DFT results

Compound  Symmetry  Theory  Remark  Result
MgMnGa  Imma  r²SCAN  -  cell volume V 201.4 Å³; number of formula units Z 4; volume per atom 16.78 Å³
IrSi  P63mc  GGA-PBEsol  -  cell volume V 74.99 Å³; number of atoms in the cell 4
KNa2AgO2  I4/mmm  r²SCAN  -  cell volume V 207.3 Å³; number of formula units Z 2; volume per atom 17.27 Å³
Rb3ThNp2S6  C2/m  r2SCAN+rVV10  -  cell volume V 679.7 Å³; number of atoms in the cell 24; volume per atom 28.32 Å³
IrPdMg2  Fm-3m  GGA-PBEsol  -  cell volume V (Z = 4) 239.3 Å³
KAg4In8  I4/mmm  r²SCAN  -  cell volume V 604.0 Å³; number of formula units Z 2
CuAgSn  P4/nmm  r²SCAN  -  cell volume V (Z = 2) 117.6 Å³
Mg3InO  Pm-3m  DFT-LDA  -  cell volume V (5 atoms) 79.07 Å³
Mg8PdCu2  C2/m  r²SCAN  -  cell volume V (22 atoms) 407.9 Å³
SrCaBiBr  R3m  GGA-PBEsol  -  cell volume V (hexagonal axes, Z = 3) 408.8 Å³
CaNdMnTiO6  Pc  r²SCAN  -  cell volume V (20 atoms) 230.2 Å³
SnPt3Se8  C2/m  rev-vdW-DF2  doubtful: it relaxed to a cell whose proportions differ from the given one's by over 8%  cell volume V (24 atoms) 526.8 Å³; volume per atom 21.95 Å³
PtGe  P2_13  PET-OMAD-S (machine-learned potential)  -  cell volume V (8 atoms) 127.8 Å³
α-Sn  -  PET-OMAD-S (machine-learned potential)  -  cell volume V 278.4 Å³; number of atoms in the cell 8
Sn2SiC  R3m  rev-vdW-DF2  -  cell volume V (hexagonal axes, 12 atoms) 244.0 Å³; volume per atom 20.34 Å³
As  P6_3/mmc  PBE+D3(BJ)  -  cell volume V (2 atoms) 39.69 Å³
AgCu2Br4  I-4  OFR2  -  cell volume V (14 atoms) 359.1 Å³; volume per atom 25.65 Å³
YAl3  P63/mmc  r²SCAN  -  cell volume V (24 atoms) 465.8 Å³; volume per atom 19.41 Å³
NaCl-type InSb  -  SCAN  -  cell volume V 221.6 Å³; number of formula units Z 4; volume per atom 27.70 Å³
Cd3Zn5O8  Pm  r²SCAN  -  cell volume V 215.3 Å³; number of formula units Z 1
La4AsN2  Cmcm  r²SCAN  -  cell volume V (Z = 4) 644.8 Å³
B3P2As  P3m1  GGA-PBEsol  -  cell volume V 73.39 Å³; number of atoms in the cell 6
Rb2TeBrCl3I2  Cm  PET-MAD-S 1.6 (machine-learned potential)  -  cell volume V (18 atoms) 662.8 Å³
SrPdF6  R-3m  r2SCAN+rVV10  -  cell volume V (hexagonal axes, Z = 3) 307.6 Å³